Calculated properties

We ran GGA-PBE on β-RuNb and found that its calculated band-gap energy is 0.00 eV.
When AlReSi in C2/m is calculated with HSE06, the calculated band-gap energy is 0.54 eV.
When hexagonal Na3P is calculated with rVV10 (remark: doubtful: it includes the strain energy of another functional's geometry), the enthalpy of formation is -0.40 eV per atom. Measurements on Na3P (P63/mmc) find a formation enthalpy of -32 kcal/mol (Na3As type).
We ran r²SCAN on RbCuPdTe5 in P21/m and found that its crystallographic density D_x is 5.69 g/cm^3, its decomposition energy (negative if stable) is -4 meV per atom and its crystal binding energy relative to isolated atoms is 2.94 eV per atom.